Computed values

Calculations on orthorhombic SrSnZr2O6 (Pmm2) with GGA-PBEsol yield a unit cell volume (Z = 1) of 142.4 Å³ and a volume per atom of 14.24 Å³.
Calculations on VMnCo2 (Fm-3m) with r²SCAN yield a cell volume V (Z = 4) of 189.9 Å³.
With GGA-PBE, we obtain for cubic TaRuZn2 (Fm-3m) a unit cell volume of 234.3 Å³ and a number of formula units Z of 4.
Calculations on tetragonal ZrCoGe (P4/nmm) with BEEF-vdW yield a volume of the unit cell (Z = 2) of 95.44 Å³ and a volume per atom of 15.91 Å³.
Calculations on Bi4Sb2Te9 (C2/m) with SevenNet-0+D3(BJ) (machine-learned potential) yield a volume of the unit cell of 984.6 Å³ and a number of atoms in the cell of 30.
With r²SCAN, we obtain for tetragonal germanium dioxide a unit cell volume (6 atoms) of 55.86 Å³.
With GGA-PBEsol, we obtain for trigonal Cu3Ir4Sn2 (P-3m1) a unit cell volume (9 atoms) of 130.5 Å³.
With r2SCAN+SOC, we obtain for hexagonal Mg3Ir2RhIn3 (P-62m) a volume of the conventional unit cell (9 atoms) of 159.5 Å³ and a volume per atom of 17.72 Å³.
Calculations on tetragonal ZrAu4 (I4/mmm) with PET-OMAD-S (machine-learned potential) yield a cell volume V of 178.4 Å³ and a number of atoms in the cell of 10.
With PET-MAD-S 1.6 (machine-learned potential), we obtain for orthorhombic Ta2CN (Imm2) a conventional cell volume of 89.06 Å³ and a number of atoms in the cell of 8.
With r2SCAN+U, we obtain for triclinic Ni2InAlO5 (P-1) a volume of the unit cell (72 atoms) of 763.9 Å³.
Calculations on cubic Ta3W5 (Im-3m) with revTPSS yield a cell volume (Z = 2) of 260.6 Å³.
With r²SCAN, we obtain for HfNbGaC (R-3m) a unit cell volume (hexagonal axes, Z = 6) of 365.3 Å³.
Calculations on rhombohedral RuIrInSn3 (R3m) with r²SCAN yield a unit cell volume (hexagonal axes) of 382.7 Å³ and a number of formula units Z of 3.
With r2SCAN+rVV10, we obtain for SeICl (P1) a cell volume of 215.0 Å³ and a number of formula units Z of 2.
Calculations on orthorhombic boron oxide (Fdd2) with r²SCAN yield a unit cell volume (Z = 8) of 428.8 Å³.
Calculations on orthorhombic Ba3Ho2P4S16 (Pbcn) with HSE06+D3 yield a conventional cell volume (100 atoms) of 2360 Å³.
Calculations on Ti3AlC2 (P63/mmc) with r2SCAN0 yield a volume of the unit cell (12 atoms) of 149.2 Å³.
Calculations on hexagonal PtAu15 (P-6m2) with r²SCAN yield a unit cell volume of 278.7 Å³ and a number of atoms in the cell of 16.
With r²SCAN, we obtain for ZrCoSi (P4/nmm) a unit-cell volume of 89.64 Å³ and a number of formula units Z of 2.
With HSE, we obtain for monoclinic Cd11Zn4AlPTe15 (Cm) a cell volume (Z = 2) of 2094 Å³.
With HSE, we obtain for AgCuIn2 (P-6m2) a cell volume V (Z = 1) of 78.80 Å³.
Calculations on Ni3Ga3Ge2 (R3m) with r²SCAN yield a conventional cell volume (hexagonal axes, Z = 3) of 340.3 Å³.
With PET-OMAD-S (machine-learned potential), we obtain for trigonal GaAlPAs (P3m1) a unit cell volume of 172.2 Å³ and a number of formula units Z of 2.